| compound | space group | case | theory | surface electron affinity [eV] |
|---|---|---|---|---|
| (100) In2GeS4 surface | C2/m | terminated by a half-occupied layer of Ge over S, from the bulk band edges | r²SCAN | 4.3 |